Computed values

Q: What does DFT (PBEsol) give for TaZrMoP3 [R3]?
A: The unit cell volume (hexagonal axes, Z = 3) is 284.0 Å³.

Q: What does GFN1-xTB (tight binding) give for wurtzite GaAs?
A: The cell volume is 96.34 Å³ and the number of atoms in the cell is 4.

Task: estimate the r2SCAN+U result for NiMnAl2O6 [R3].
Answer: unit-cell volume (hexagonal axes, Z = 3) 269.4 Å³

Q: What does MACE-MPA-0 (machine-learned potential) give for YGa5Al2O12 [R3]?
A: The volume of the unit cell (hexagonal axes) is 613.1 Å³ and the number of formula units Z is 3.

Task: estimate the r2SCAN meta-GGA result for PdNi3Al4 [P4/mmm].
Answer: unit cell volume (8 atoms) 98.83 Å³

Q: What does r2SCAN meta-GGA give for In2AlP2As [Cm]?
A: The conventional cell volume (Z = 2) is 295.8 Å³.

Q: What does DFT (PBE) give for GaTe [I4/mcm]?
A: The unit cell volume is 459.5 Å³, the number of formula units Z is 8 and the volume per atom is 28.72 Å³.

Q: What does PBEsol+D3(BJ) give for BiSCl [P63mc]?
A: The conventional cell volume (6 atoms) is 154.8 Å³.

Task: estimate the HSEsol result for Ag2AsS3 [Imm2] (remark: doubtful: it relaxed to a cell whose proportions differ from the given one's by over 8%).
Answer: cell volume 263.9 Å³ and number of formula units Z 2

Task: estimate the HSE12+SOC result for Ag2CdPbS2Se2 [Fmm2].
Answer: unit cell volume 863.7 Å³ and number of formula units Z 4

Task: estimate the r2SCAN meta-GGA result for BiTh2N2 [I4/mmm].
Answer: cell volume V (10 atoms) 234.2 Å³ and volume per atom 23.42 Å³

Task: estimate the r2SCAN meta-GGA result for LiMnPd14S16 [C2].
Answer: unit cell volume (Z = 2) 1125 Å³